{"compound": "MgHg3Se2Te2", "space_group": "Cmmm, No. 65", "method": "BEEF-vdW", "volume of the conventional unit cell [Å³]": 441.4, "number of formula units Z": 2}
{"compound": "PbMg2Br6", "space_group": "Cm", "method": "PBEsol+D3(BJ)", "cell volume (Z = 2) [Å³]": 479.8}
{"compound": "Ba2Mg14Pt8Cu21", "space_group": "R3m", "method": "r2SCAN", "conventional cell volume (hexagonal axes) [Å³]": 2221, "number of formula units Z": 3}
{"compound": "Li6AgPb8Cl24", "space_group": "C2, No. 5", "method": "HSEsol", "unit cell volume [Å³]": 4257, "number of formula units Z": 4}
{"compound": "LiCuInAlTe4", "space_group": "I-4", "method": "PET-MAD-S 1.6 (machine-learned potential)", "unit cell volume (16 atoms) [Å³]": 478.7, "volume per atom [Å³]": 29.92}
{"compound": "Sr2PbNbO6", "space_group": "P4/mmm, No. 123", "method": "r2SCAN", "unit cell volume (10 atoms) [Å³]": 147.9}
{"compound": "Tl2In4O7", "space_group": "P-3, No. 147", "method": "r2SCAN+rVV10", "volume of the conventional unit cell (Z = 1) [Å³]": 204.1}
{"compound": "MoW2O9", "space_group": "P-3m1, No. 164", "method": "PBEsol", "cell volume V [Å³]": 164.1, "number of formula units Z": 1, "volume per atom [Å³]": 13.67}
{"compound": "MgCdS2", "space_group": "I-42d", "method": "HSE06", "conventional cell volume [Å³]": 806.1, "number of formula units Z": 8}
{"compound": "CrPt2", "space_group": "I4/mmm, No. 139", "method": "SevenNet-0 (machine-learned potential)", "unit cell volume [Å³]": 84.69, "number of formula units Z": 2}
{"compound": "TiVO3", "space_group": "R-3", "method": "MACE-MPA-0 (machine-learned potential)", "remark": "not the ground state", "cell volume (hexagonal axes) [Å³]": 327.4, "number of atoms in the cell": 30}
{"compound": "Zr5Si2Te2", "space_group": "Cmce, No. 64", "method": "r2SCAN", "unit cell volume [Å³]": 755.6, "number of atoms in the cell": 36, "volume per atom [Å³]": 20.99}
{"compound": "Li2FeCrO4", "space_group": "I-4m2, No. 119", "method": "r2SCAN+U", "unit cell volume (Z = 2) [Å³]": 139.7}
{"compound": "V2NbN3", "space_group": "P-3m1", "method": "PET-OMat-S (machine-learned potential)", "volume of the conventional unit cell [Å³]": 57.24, "number of formula units Z": 1}
{"compound": "Cd2SnS2Te", "space_group": "P3m1, No. 156", "method": "LDA", "unit cell volume (Z = 1) [Å³]": 134.4, "volume per atom [Å³]": 22.39}
{"compound": "PtBTe3", "space_group": "R-3, No. 148", "method": "r2SCAN+rVV10", "volume of the unit cell (hexagonal axes, 30 atoms) [Å³]": 723.0}
{"compound": "La2Ru6SiGe3", "space_group": "P-6m2, No. 187", "method": "PBEsol", "unit cell volume [Å³]": 203.4, "number of formula units Z": 1}
{"compound": "Ba2AuHgSb2", "space_group": "P-6m2, No. 187", "method": "r2SCAN+rVV10", "unit cell volume (Z = 1) [Å³]": 191.7, "volume per atom [Å³]": 31.95}
{"compound": "ZnGeAs2", "space_group": "Pmm2", "method": "r2SCAN", "cell volume [Å³]": 90.15, "number of atoms in the cell": 4}
{"compound": "TiW", "space_group": "Fd-3m, No. 227", "method": "r2SCAN", "volume of the conventional unit cell [Å³]": 257.9, "number of formula units Z": 8}
{"compound": "CaPAsO6", "space_group": "P312, No. 149", "method": "revTPSS", "volume of the unit cell (Z = 1) [Å³]": 99.21}
{"compound": "ZrPb2CGe2", "space_group": "I-4m2", "method": "SevenNet-0 (machine-learned potential)", "remark": "doubtful: it relaxed to a cell whose proportions differ from the given one's by over 8%", "unit cell volume [Å³]": 306.9, "number of atoms in the cell": 12}
{"compound": "BaSrZr2O6", "space_group": "Fmm2, No. 42", "method": "PET-MAD-S 1.6+D3(BJ) (machine-learned potential)", "remark": "doubtful: the cells may differ in a second way, such as a distortion that only some of them made, so their differences needn't come from the stated change", "volume of the conventional unit cell [Å³]": 569.2, "number of formula units Z": 4, "volume per atom [Å³]": 14.23}
{"compound": "ZrO2", "space_group": "Pca21", "method": "PET-OMat-S (machine-learned potential)", "unit cell volume (12 atoms) [Å³]": 139.2}
{"compound": "NaIn2BiI6", "space_group": "R3, No. 146", "method": "HISS", "unit cell volume (hexagonal axes, Z = 3) [Å³]": 1326}
{"compound": "PdNiTe4", "space_group": "P2/m", "method": "PBE+D3(BJ)", "unit cell volume [Å³]": 136.9, "number of atoms in the cell": 6}
{"compound": "silicon diselenide", "space_group": "P21/c, No. 14", "method": "PBE+D3(BJ)", "conventional cell volume (12 atoms) [Å³]": 308.7}
{"compound": "MnP-type tungsten phosphide", "space_group": "Pnma, No. 62", "method": "PET-OMAD-S (machine-learned potential)", "unit cell volume (8 atoms) [Å³]": 114.4, "volume per atom [Å³]": 14.30}
{"compound": "YAg2Al3", "space_group": "P6/mmm, No. 191", "method": "HSE06", "volume of the conventional unit cell (Z = 1) [Å³]": 112.8}
{"compound": "Ti5C4Bi", "space_group": "P63/mmc, No. 194", "method": "r2SCAN", "cell volume V (20 atoms) [Å³]": 246.8}
{"compound": "EuCuAl", "space_group": "Amm2, No. 38", "method": "PBE+U", "unit cell volume (Z = 8) [Å³]": 502.6}
{"compound": "Sr4LaMn5O13", "space_group": "P2/m, No. 10", "method": "r2SCAN+U", "volume of the unit cell (Z = 1) [Å³]": 288.7, "volume per atom [Å³]": 12.55}